We ran r2SCAN with HSE06 band edges on a Ba-site vacancy in BaHfN2 (P4/nmm) (in the growth that favours it most) (remark: further charges may be stable) and found that its energy of defect formation with the Fermi level at the gap centre is 2.87 eV.

When Sr3Pd7Al2 (R-3m) is calculated with r²SCAN, the electron occupation of the 4d subshell per palladium atom is 9.5, the occupied Pd 4d band center relative to the Fermi level is -3.07 eV, the electron occupation of the 3p subshell per aluminum atom is 2.1 and the occupied Al 3p band center relative to the Fermi level is -3.50 eV.

We ran r2SCAN+rVV10 on Ca2InBiAs (P21/m) and found that its d_NN(In–As) is 2.67 angstrom, its d_NN(Ca–As) is 2.97 angstrom and its d_NN(In–Bi) is 3.23 angstrom.

We ran r²SCAN on La4Pt2In (Pbam) and found that its cell volume per atom is 29.1 A^3/atom.